Simulation summary

| compound | symmetry | system | theory | remark | result |
|---|---|---|---|---|---|
| Ni2SbTe2 | P63/mmc | - | r2SCAN+rVV10 | - | sliding barrier ΔE_slide 5.18 meV Å⁻²; energy barrier for interlayer sliding at the more resistant gap if two exist 5.18 meV Å⁻² |
| La2Rh5Zn2In | P4/mbm | - | r2SCAN | - | density of electronic states at ε_F 0.50 per eV per atom |
| TcCl3 | C2/m | at 300 K | r2SCAN+rVV10 | - | lattice heat conductivity 7.4 W/m·K; isotope-pure lattice thermal conductivity (LTC) 7.5 W/m·K; κ_lat (grain size 100 nm) 4.6 W/m·K; lattice thermal diffusivity 4.2 mm²/s; ρc_v 1.75 MJ/(m³ K); heat-capacity-weighted anharmonic linewidth (% of frequency) 0.93 |
| YIrH6 | R-3m | - | r2SCAN+SOC | - | valence-band spin splitting Δ_v 0.00 meV; k-linear spin-splitting coefficient of the valence band 0.00 eV Å; spin splitting of the conduction band 0.00 meV; k-linear conduction-band spin-splitting coefficient 0.00 eV Å |
| V2MoMn | F-43m | - | HSE06 | - | electronic DOS in a window of about ±0.2 eV centered on the Fermi energy 0.505 states/eV per atom; mean carrier speed at the Fermi energy 5.623 10⁵ m/s; Hill-averaged shear modulus G_H 88.10 GPa; aggregate Young's modulus Y (VRH) 236.9 GPa; c11 469.0 GPa; c12 146.9 GPa |
| TaNiIr | C2/m | - | r2SCAN | - | unscreened Drude plasma frequency ħω_p 3.26 eV; lowest of the three principal unscreened plasma energies 3.03 eV; lowest plasmon energy 17.37 eV; opaque-surface solar absorptance α_sol 43 %; luminous transmittance of a 10 nm thick film 19 %; bandwidth of hyperbolic dispersion 0.00 eV |
| Sc4IrAl12 | Im-3m | - | r2SCAN | - | scandium 3d occupation number per atom 2.1; scandium 3d band centre (filled states only, Fermi level at zero) -1.95 eV; iridium 5d occupation number per atom 8.3; iridium 5d band centre (filled states only, Fermi level at zero) -3.52 eV; aluminum 3p occupation number per atom 2.2; aluminum 3p band centre (filled states only, Fermi level at zero) -3.53 eV |
| Gd(TeO3)F | P21/m | - | r2SCAN | - | μ_0M_s 0.74 T |
| Ca4GaSi3 | Pmm2 | - | r2SCAN | - | reflectance at 450 nm 45 %; reflectance at 550 nm 40 %; reflectance at 633 nm 39 %; reflectance at 650 nm 39 % |
| ZrNbCu2GeSi | I4mm | - | r2SCAN | - | formation energy -0.55 eV atom⁻¹ |
| KNa2BiCl6 | R3 | - | r2SCAN shifted to the HSE06 gap+SOC | - | photon energy at which the direct absorption coefficient reaches 1 μm⁻¹ 4.00 eV; theoretical absorption onset relative to the band gap 0.00 eV; photon energy at which the direct absorption coefficient reaches 10 μm⁻¹ 4.00 eV; α at 589 nm (direct transitions only) 0.00 per μm; ideal solar cell efficiency for a 0.5 μm thick absorber with direct absorption only 0.0 % |
| delafossite AgRhO2 | - | erbium incorporated on the silver sublattice | r2SCAN with HSE06 band edges | further charges may be stable | number of unpaired spins in the +2 charge state (4f electrons not counted) 0.00; number of unpaired spins in the +1 charge state (4f electrons not counted) 1 |